Computed values

Formula & Space group & Method & Remark & E$_{mix}$ (ref. MgTe and MgSe, both P63mc) [meV/atom] \\
\hline
Mg$_{4}$TeSe$_{3}$ & P6$_{3}$mc & HSE06 & doubtful: it includes the strain energy of another functional's geometry & 10.70 \\